## CdTcI2Cl4 [P-1]
r2SCAN+rVV10 results
ρ_calc: 4.62 g cm⁻³
cohesive energy per atom: 2.87 eV/atom

## CsPCl₆ [C2/c, #15]
r2SCAN+rVV10 results
ρ_calc: 2.96 g cm⁻³
decomposition energy (negative if stable): -20 meV atom⁻¹
cohesive energy per atom: 2.75 eV/atom

## LiSi₅ [P3̄m1, #164]
r2SCAN+rVV10 results
ρ_calc: 2.15 g cm⁻³
decomposition energy (negative if stable): 37 meV atom⁻¹
cohesive energy per atom: 4.32 eV/atom

## La5Sn3 [P63/mcm]
PBE results
ρ_calc: 6.32 g cm⁻³
decomposition energy (negative if stable): 9 meV atom⁻¹
cohesive energy per atom: 4.53 eV/atom
density of states at the Fermi energy: 1.21 per eV per atom

## LiSi₆As₃ [C2/m, #12]
r2SCAN results
ρ_calc: 3.09 g cm⁻³
decomposition energy (negative if stable): 79 meV atom⁻¹
cohesive energy per atom: 3.93 eV/atom
density of states at the Fermi energy: 0.08 per eV per atom

## HfTiSb [I4/mmm]
r2SCAN+rVV10 results
ρ_calc: 9.67 g cm⁻³
cohesive energy per atom: 5.41 eV/atom
density of states at the Fermi energy: 0.543 per eV per atom

## Bi₂SeS₂ [R3m, #160]
r2SCAN+D4 results
ρ_calc: 6.76 g cm⁻³
decomposition energy (negative if stable): 40 meV atom⁻¹

## PNCl2 [P3121]
r2SCAN+D4 results
ρ_calc: 2.08 g cm⁻³
decomposition energy (negative if stable): 20 meV atom⁻¹
experiment: PNCl2 (orthorhombic, Pnma): density = 1.98 g/cm³

## Pb2(CN2)S [R-3m]
r2SCAN+rVV10 results
ρ_calc: 6.66 g cm⁻³
decomposition energy (negative if stable): 69 meV atom⁻¹
cohesive energy per atom: 4.60 eV/atom

## Cs2GaTeI3 [Amm2]
r2SCAN+rVV10 results
ρ_calc: 4.61 g cm⁻³
decomposition energy (negative if stable): 96 meV atom⁻¹
cohesive energy per atom: 2.79 eV/atom

## La₄Lu [R3̄m, #166]
r2SCAN results
ρ_calc: 6.69 g cm⁻³
cohesive energy per atom: 3.98 eV/atom
density of states at the Fermi energy: 1.035 per eV per atom

## Hf4Os2Ir5Si6 [I4/mmm]
r2SCAN results
ρ_calc: 14.25 g cm⁻³
decomposition energy (negative if stable): 3 meV atom⁻¹
cohesive energy per atom: 7.15 eV/atom
density of states at the Fermi energy: 0.53 per eV per atom